First-principles data

- O₂Te (#92): DD-r²SCANH with spin-orbit coupling E_g^dir − E_g (DD-r2SCANH) 0.12 eV
- F₂MgO₂Sr₂ (#139): DD-r²SCANH with spin-orbit coupling E_g^dir − E_g (DD-r2SCANH) 0.34 eV
- Ba₄BeO₃Te₂ (#194): DD-r²SCANH with spin-orbit coupling E_g^dir − E_g (DD-r2SCANH) 0.16 eV
- PbFCl-type FLaSe (#129): DD-r²SCANH with spin-orbit coupling E_g^dir − E_g (DD-r2SCANH) 0.00 eV
- H₆RuSr₂ (#225): DD-r²SCANH with spin-orbit coupling E_g^dir − E_g (DD-r2SCANH) 0.07 eV
- C₂LiO₂ (#87): DD-r²SCANH E_g^dir − E_g (DD-r2SCANH) 0.17 eV
- matlockite-type BaBrF: DD-r²SCANH with spin-orbit coupling E_g^dir − E_g (DD-r2SCANH) 0.00 eV
- Cl₂Li₂N (#139): DD-r²SCANH E_g^dir − E_g (DD-r2SCANH) 0.06 eV
- rock-salt CsF: DD-r²SCANH with spin-orbit coupling E_g^dir − E_g (DD-r2SCANH) 0.05 eV
- Cd2AuAlTe4 (I-42m): DD-r²SCANH with spin-orbit coupling E_g^dir − E_g (DD-r2SCANH) 0.00 eV
- BrCdNO₃ (#7): DD-r²SCANH with spin-orbit coupling E_g^dir − E_g (DD-r2SCANH) 0.03 eV
- LiAsP2O7 (P1): DD-r²SCANH with spin-orbit coupling E_g^dir − E_g (DD-r2SCANH) 0.02 eV
- AgFPbS (#100): DD-r²SCANH with spin-orbit coupling E_g^dir − E_g (DD-r2SCANH) 0.08 eV
- AsCaNa (#216): DD-r²SCANH with spin-orbit coupling E_g^dir − E_g (DD-r2SCANH) 0.03 eV
- Cl₆CoCs₂Rb (#225): DD-r²SCANH with spin-orbit coupling E_g^dir − E_g (DD-r2SCANH) 0.04 eV
- ordered Sr₀.₂₅Ca₀.₇₅O (#221): DD-r²SCANH with spin-orbit coupling E_g^dir − E_g (DD-r2SCANH) 0.00 eV
- CsO₆TaTe (#149): DD-r²SCANH with spin-orbit coupling E_g^dir − E_g (DD-r2SCANH) 0.00 eV
- LiS₂Sb (#12): DD-r²SCANH with spin-orbit coupling E_g^dir − E_g (DD-r2SCANH) 0.06 eV
- Zn3PoBr4 (P1): DD-r²SCANH with spin-orbit coupling E_g^dir − E_g (DD-r2SCANH) 0.02 eV
- ordered Na₀.₅Li₀.₅GaTe₂ (#82): DD-r²SCANH with spin-orbit coupling E_g^dir − E_g (DD-r2SCANH) 0.09 eV
- Cs2ZnF4 (I4/mmm): DD-r²SCANH with spin-orbit coupling E_g^dir − E_g (DD-r2SCANH) 0.73 eV
- Hg₂SiTe₄ (#82): DD-r²SCANH with spin-orbit coupling E_g^dir − E_g (DD-r2SCANH) 0.00 eV
- B8 BaO: DD-r²SCANH with spin-orbit coupling E_g^dir − E_g (DD-r2SCANH) 0.21 eV
- AgBiS₂ (#166): DD-r²SCANH with spin-orbit coupling E_g^dir − E_g (DD-r2SCANH) 0.76 eV